Computed values

- MoHoO4Cl [C2/m]: HSE06 (remark: 4f levels left out) computed smallest direct band-gap energy Eg,dir 4.15 eV
- AgCrSe2O6 [Pna21]: r2SCAN+U silver electric field gradient (Vzz) -6.36 ×10²¹ V/m², silver electric field gradient (EFG) asymmetry parameter 0.92, chromium electric field gradient (Vzz) -1.45 ×10²¹ V/m², chromium electric field gradient (EFG) asymmetry parameter 0.44, Cr NQCC (absolute value) 5.26 MHz, Cr NQR frequency ν_NQR (highest line) 2.71 MHz
- alpha-Mo3Bi2O12, vacant Mo site, Wyckoff 4e, x = 0.26, y = 0.13, z = 0.8: r2SCAN with HSE06 band edges no. of unpaired electrons for defect charge +3 1, no. of unpaired electrons for defect charge +2 0.00, no. of unpaired electrons for defect charge +1 1, no. of unpaired electrons for defect charge 0 0.00, no. of unpaired electrons for defect charge -1 1, no. of unpaired electrons for defect charge -2 2
- Ga2Cu4Ca3 [C2/m]: r2SCAN width of the photon-energy range with hyperbolic dispersion 0.00 eV, average interband contribution to Im(ε) in the 800–2500 nm range 43